Computed values

hexagonal Ti3Sn; PET-OMat-S (machine-learned potential); unit-cell volume (Z = 2): 144.3 Å³
trigonal GaAlSb2 (space group #156); GGA-PBE; unit-cell volume: 363.1 Å³; number of formula units Z: 3
hexagonal TaVCo6 (space group #187); GGA-PBEsol; unit cell volume (Z = 1): 88.00 Å³; volume per atom: 11.00 Å³
orthorhombic V6Mo3ZnW2 (space group #71); r2SCAN meta-GGA; volume of the unit cell (Z = 2): 341.8 Å³
hexagonal NiFe (space group #187); EAM (force field); unit cell volume (Z = 1): 21.26 Å³
tetragonal TaZnGaMg (space group #119); MACE-MPA-0 (machine-learned potential); unit cell volume (Z = 2): 132.9 Å³; volume per atom: 16.61 Å³
tetragonal BaAcO2I (space group #107); MACE-MPA-0 (machine-learned potential); cell volume V (10 atoms): 279.7 Å³
In2Ga3AlN6 (space group P3m1); r2SCAN meta-GGA; volume of the unit cell: 150.8 Å³; number of atoms in the cell: 12